We ran r²SCAN on rhombohedral Ti6SnN (R-3m, no. 166) and found that its per-atom electron population of the occupied Ti(3d) states is 2.9, its normalized first moment of the occupied Ti 3d projected density of states about EF is -1.47 eV, its per-atom electron population of the occupied Sn(5s) states is 1.3, its normalized first moment of the occupied Sn 5s projected density of states about EF is -8.46 eV, its per-atom electron population of the occupied Sn(5p) states is 3.3 and its normalized first moment of the occupied Sn 5p projected density of states about EF is -3.12 eV.